First-principles data

crystal & space group & system & theory & remark & result \\
\hline
CrTiNbO6 & P3 & - & a learned potential, harmonic, on a structure that the potential relaxed and DFT didn't & - & ratio of the lowest phonon gap's upper edge to its lower (1 if there is no gap) by a learned potential 1.02; zero-point energy by a learned potential 74.8 meV per atom; vibrational entropy at 298 K by a learned potential 138.6 J/(mol K) \\
SrRhAuGa$_{2}$ & P4/nmm, tetragonal & - & r2SCAN & - & energy above hull 15 meV/atom; cohesive energy 3.98 eV/atom; states at Fermi level 0.43 per eV per atom; unenhanced Sommerfeld coefficient 5.00 mJ/(mol K²); density 8.67 g/cm³; formation energy with spin-orbit coupling -0.721 eV/atom \\
LaIr$_{4}$Ge$_{2}$ & P4$_{2}$/mnm, tetragonal & - & r2SCAN & - & energy above hull 40 meV/atom; cohesive energy 6.33 eV/atom; states at Fermi level 0.41 per eV per atom; unenhanced Sommerfeld coefficient 6.79 mJ/(mol K²); density 14.65 g/cm³; formation energy with spin-orbit coupling -0.580 eV/atom \\
Ni$_{9}$ZnIn$_{2}$ & P4/mmm, tetragonal & - & PBEsol+DMFT & - & electronic heat capacity coefficient γ 92.81 mJ/(mol K²) \\
ordered Hg$_{0.5}$Zn$_{0.5}$Te & P$\bar{4}$m2, tetragonal & - & r²SCAN+rVV10 & - & vibrational entropy (50 K) 21.6 J/(mol K); vibrational entropy (100 K) 44.8 J/(mol K); vibrational entropy (200 K) 75.4 J/(mol K); vibrational entropy (298 K) 94.4 J/(mol K); vibrational entropy (600 K) 128.8 J/(mol K); vibrational entropy (1000 K) 154.2 J/(mol K) \\
YSc2GeC & P4/mmm & - & r2SCAN & - & energy above hull 109 meV/atom; cohesive energy 5.50 eV/atom; states at Fermi level 0.47 per eV per atom; unenhanced Sommerfeld coefficient 5.50 mJ/(mol K²); density 4.58 g/cm³ \\
Zr2MoGe2 & P4/mbm & - & PBEsol+DMFT & - & electronic heat capacity coefficient γ 3.650 mJ/(mol K²) \\
Tl$_{2}$CdIn$_{3}$F$_{12}$ & R$\bar{3}$m, rhombohedral & - & r2SCAN & - & energy above hull 91 meV/atom; cohesive energy 3.73 eV/atom; states at Fermi level 0.23 per eV per atom; unenhanced Sommerfeld coefficient 9.7 mJ/(mol K²); density 5.08 g/cm³; formation energy with spin-orbit coupling -2.427 eV/atom \\
Y$_{4}$ScAg$_{3}$ & Pmmm, orthorhombic & - & r2SCAN & - & energy above hull 75 meV/atom; cohesive energy 3.81 eV/atom; states at Fermi level 0.87 per eV per atom; unenhanced Sommerfeld coefficient 16.40 mJ/(mol K²); density 6.03 g/cm³ \\
SrCu$_{2}$Ga$_{2}$Al & Cmcm, orthorhombic & - & r2SCAN & - & energy above hull 46 meV/atom; cohesive energy 3.52 eV/atom; states at Fermi level 0.20 per eV per atom; unenhanced Sommerfeld coefficient 2.82 mJ/(mol K²); density 5.88 g/cm³ \\
SnGe$_{2}$SiO$_{8}$ & C2/m, monoclinic & - & PET-OMAD-S (machine-learned potential) & - & lowest optical phonon at the zone centre (negative if imaginary) 153.2 cm⁻¹; mean linear thermal expansion coefficient at 300 K 5.480 10⁻⁶/K; mean Grüneisen parameter at 300 K 1.207; heat capacity at constant pressure at 300 K 206.6 J/(mol K); entropy at 298.15 K 167.2 J/(mol K) \\
WVTe$_{4}$ & Cmm2, orthorhombic & - & PBEsol+DMFT & - & electronic heat capacity coefficient γ 12.336 mJ/(mol K²) \\
La$_{5}$Fe$_{2}$Au & I4/mcm, tetragonal & - & r2SCAN & - & energy above hull 121 meV/atom; cohesive energy 4.17 eV/atom; states at Fermi level 0.96 per eV per atom; unenhanced Sommerfeld coefficient 18.08 mJ/(mol K²); density 7.42 g/cm³; formation energy with spin-orbit coupling -0.127 eV/atom \\
Fe$_{2}$NiCu & P4mm, tetragonal & - & r2SCAN & - & energy above hull 86 meV/atom; cohesive energy 4.44 eV/atom; states at Fermi level 0.67 per eV per atom; unenhanced Sommerfeld coefficient 6.28 mJ/(mol K²); density 8.48 g/cm³ \\
V4AlSn & P4/mmm & - & r2SCAN & - & cohesive energy 4.44 eV/atom; states at Fermi level 0.93 per eV per atom; unenhanced Sommerfeld coefficient 13.20 mJ/(mol K²); density 6.30 g/cm³; formation energy with spin-orbit coupling -0.182 eV/atom \\
Ni$_{2}$Pd$_{4}$Cu$_{3}$ & C2/m, monoclinic & - & r2SCAN & - & energy above hull 63 meV/atom; cohesive energy 4.18 eV/atom; states at Fermi level 0.72 per eV per atom; unenhanced Sommerfeld coefficient 15.39 mJ/(mol K²); density 10.45 g/cm³ \\
amorphous Sn14As5Se72Te9 & - & - & r²SCAN+rVV10 & a learned potential made the glass & vibrational entropy at 300 K 5.38 k_B per atom; zero-point energy 23.5 meV/atom \\
Sc$_{3}$Y$_{2}$N$_{5}$ & Immm, orthorhombic & - & r2SCAN & - & lowest optical phonon at the zone centre (negative if imaginary) 135.8 cm⁻¹; mean linear thermal expansion coefficient at 300 K 8.560 10⁻⁶/K; mean Grüneisen parameter at 300 K 1.908; heat capacity at constant pressure at 300 K 200.8 J/(mol K); entropy at 298.15 K 182.8 J/(mol K) \\
La$_{3}$Ge$_{6}$N$_{11}$ & P4bm, tetragonal & - & r2SCAN & - & isochoric heat capacity (50 K) 62 J/(mol K); isochoric heat capacity (100 K) 162 J/(mol K); isochoric heat capacity (200 K) 288 J/(mol K); isochoric heat capacity (298 K) 362 J/(mol K); isochoric heat capacity (600 K) 452 J/(mol K); isochoric heat capacity (1000 K) 480 J/(mol K) \\
Mn$_{16}$Be$_{8}$AlSi$_{23}$ & P4mm, tetragonal & double counting: fixed, bands: r2scan, kelvin: 600 & r²SCAN+DMFT at 600 K with a fixed double counting & - & magnetic ions' share of the states at the poorer edge of the gap by DMFT, taken as 0 if there is no gap or a wide band sets it 0.00 %; electronic heat capacity coefficient by DMFT 48 mJ/(mol K²) \\
KCu$_{2}$VSe$_{4}$ & Ama2, orthorhombic & - & r²SCAN, harmonic, at constant volume & - & harmonic heat capacity at 298 K by r2SCAN 187.2 J/(mol K) \\
AgScP$_{2}$O$_{7}$ & P2$_{1}$/c, monoclinic & - & r2SCAN & - & isochoric heat capacity (50 K) 40 J/(mol K); isochoric heat capacity (100 K) 84 J/(mol K); isochoric heat capacity (200 K) 145 J/(mol K); isochoric heat capacity (298 K) 183 J/(mol K); isochoric heat capacity (600 K) 238 J/(mol K); isochoric heat capacity (1000 K) 260 J/(mol K) \\
Fe4Pt & I4/m & - & r2SCAN & - & energy above hull 5 meV/atom; cohesive energy 5.04 eV/atom; states at Fermi level 0.53 per eV per atom; unenhanced Sommerfeld coefficient 6.25 mJ/(mol K²); density 11.01 g/cm³; formation energy with spin-orbit coupling -0.171 eV/atom \\
Cs$_{3}$Rb$_{2}$UO$_{6}$ & C2/m, monoclinic & - & r2SCAN & - & energy above hull 47 meV/atom; cohesive energy 4.32 eV/atom; states at Fermi level 0.24 per eV per atom; unenhanced Sommerfeld coefficient 6.8 mJ/(mol K²); density 5.57 g/cm³; formation energy with spin-orbit coupling -2.197 eV/atom \\
Ca$_{2}$VO$_{4}$Cl & Pbcm, orthorhombic & - & r2SCAN & - & vibrational entropy (50 K) 11.2 J/(mol K); vibrational entropy (100 K) 48.0 J/(mol K); vibrational entropy (200 K) 123.2 J/(mol K); vibrational entropy (298 K) 181.6 J/(mol K); vibrational entropy (600 K) 302.4 J/(mol K); vibrational entropy (1000 K) 399.2 J/(mol K) \\
NbV$_{2}$B$_{6}$ & P6/mmm, hexagonal & - & PBEsol+DMFT & - & electronic heat capacity coefficient γ 12.276 mJ/(mol K²) \\
WMoTeSeS2 & P3m1 & - & r²SCAN+rVV10 & - & isochoric heat capacity (50 K) 28.2 J/(mol K); isochoric heat capacity (100 K) 72.0 J/(mol K); isochoric heat capacity (200 K) 118.2 J/(mol K); isochoric heat capacity (298 K) 133.8 J/(mol K); isochoric heat capacity (600 K) 145.2 J/(mol K); isochoric heat capacity (1000 K) 148.2 J/(mol K) \\
YBiTe$_{3}$ & R3m, rhombohedral & - & r²SCAN+rVV10 & - & vibrational entropy (50 K) 45.5 J/(mol K); vibrational entropy (100 K) 106.5 J/(mol K); vibrational entropy (200 K) 185.0 J/(mol K); vibrational entropy (298 K) 233.0 J/(mol K); vibrational entropy (600 K) 319.0 J/(mol K); vibrational entropy (1000 K) 382.5 J/(mol K) \\
NiPdAu$_{2}$O$_{4}$ & C2/m, monoclinic & - & r²SCAN+U & - & energy above hull 0.0 meV/atom; states at Fermi level 0.06 per eV per atom; unenhanced Sommerfeld coefficient 1.20 mJ/(mol K²); density 10.37 g/cm³; formation energy with spin-orbit coupling -0.662 eV/atom \\
MgCuP & Pnma & - & r2SCAN & - & vibrational entropy (50 K) 6.6 J/(mol K); vibrational entropy (100 K) 25.5 J/(mol K); vibrational entropy (200 K) 61.2 J/(mol K); vibrational entropy (298 K) 87.3 J/(mol K); vibrational entropy (600 K) 137.1 J/(mol K); vibrational entropy (1000 K) 174.9 J/(mol K) \\
Co$_{5}$Pt$_{4}$Ni & Pmmm, orthorhombic & - & PBEsol+DMFT & - & electronic heat capacity coefficient γ 172.5 mJ/(mol K²) \\
Ti4AlC2N3 & R3m & - & PBEsol+DMFT & - & electronic heat capacity coefficient γ 7.54 mJ/(mol K²) \\